DFT results

Q: What does LAK give for NiAs-type TiAs?
A: The density of states within about 0.2 eV of the Fermi level is 0.764 states/eV per atom and the mean Fermi velocity is 3.176 10⁵ m/s.

Task: estimate the TPSS result for Ta4Mo (R-3m, no. 166).
Answer: density of states within about 0.2 eV of the Fermi level 1.049 states/eV per atom

Q: What does r2SCAN+U give for CsLiUBr6 (P-31c, no. 163)?
A: The effective density of valence states at 300 K is 9.4e+20 per cm³, the distance to the next valence band of its spin is 0.00 eV and the distance to the valence top of the other spin is 0.83 eV.

Task: estimate the r2SCAN result for Mg5Ag4 (I4/mmm).
Answer: volume 18.6 Å³/atom

Task: estimate the r2SCAN with spin–orbit coupling result for free carriers (electrons) in LiBrO4·3H2O (P6_3mc, no. 186).
Answer: highest power factor over relaxation time (300 K) 3.7 ×10¹⁰ W/(m K² s), highest power factor over relaxation time (600 K) 9.3 ×10¹⁰ W/(m K² s) and highest power factor over relaxation time (900 K) 14 ×10¹⁰ W/(m K² s)

Q: What does rev-vdW-DF2 give for Ba4O3 (R-3m, no. 166)?
A: The density is 5.51 g/cm³, the energy above competing phases is 46 meV/atom and the states at Fermi level is 0.43 per eV per atom.

Task: estimate the HSE06 result for US2O9 (P-1, no. 2).
Answer: computed least direct gap 4.68 eV, computed band gap with spin-orbit coupling 4.33 eV and computed least direct gap with spin-orbit coupling 4.33 eV

Q: What does r2SCAN+rVV10 give for a-Sb–Te (28 at.% Sb and 72 at.% Te) (remark: a learned potential made the glass)?
A: The density is 5.867 g/cm³, the Young's modulus is 19.842 GPa, the mean coordination is 2.640, the mean bond length is 2.901 Å and the formation energy is 0.033 eV/atom.